Calculated properties

Calculations on Ti8ZnC4 (C2/m) with r²SCAN yield a mean interband ε″ (800–2500 nm) of 31.
With r2SCAN+U, we obtain for Li2VO(P2O7) (#14) a mean Bader basin volume V_Bader of Li of 3.5 Å3, a mean Bader basin volume V_Bader of V of 7.3 Å3, a mean Bader basin volume V_Bader of P of 2.8 Å3 and a mean Bader basin volume V_Bader of O of 15.2 Å3.
Calculations on Sr2LaAgTe4 (#10) with r2SCAN+rVV10 yield an elastic stiffness constant C44 of 25.7 GPa, an elastic stiffness constant C55 of 25.5 GPa, an elastic stiffness constant C66 of 14.9 GPa, an elastic stiffness constant C15 of -7.3 GPa, an elastic stiffness constant C25 of 6.2 GPa and an elastic stiffness constant C35 of -1.0 GPa.
With vdW-DF3-opt1, we obtain for a chlorine atom occupying an iodine lattice site in LaFBrI (#160) (substituted fraction x = 1/7) a substitutional energy of -0.83 eV.
Calculations on Nb6ZnSn (#65) with r²SCAN yield a spectral reflectance R(λ) at 450 nm of 55 %, a spectral reflectance R(λ) at 550 nm of 61 %, a spectral reflectance R(λ) at 633 nm of 61 % and a spectral reflectance R(λ) at 650 nm of 61 %.
Calculations on KTl2PdF6 (P21/c) with r²SCAN yield a net spin moment of 0.00 μB/atom.
Calculations on La4Rh4AlIn (C2/m) with r²SCAN yield an average Al-site bond length (4 nearest neighbors) of 2.489 Å.
Calculations on In2MoO6 (#136) (temp. 300 K) with r²SCAN yield a median free path ℓ of the phonons that carry heat of 21 nm, a median group velocity vg of the heat carriers of 3.2 km/s and a median relaxation time of heat-carrying phonons of 5.0 ps.
With r2SCAN+rVV10, we obtain for BaZnSnS4 (#43) an energy spacing of the two uppermost valence bands of 0.00 eV.
With r2SCAN+rVV10, we obtain for C14H20MnN2O10 (#2) a Weiss temperature of -0.72 K.
Calculations on ScAl3(100) [Pm-3m] on top of LaOBr(001) [P4/nmm] with r2SCAN+rVV10 with HSE06 band edges (remark: this method failed a lab check: a barrier's change between two metals on one substrate) yield an electron barrier height of 0.78 eV and a hole barrier height of 4.24 eV.
With r²SCAN, we obtain for Rb2Pa3UO12 (R-3m) a net spin moment of 0.04 μB/atom.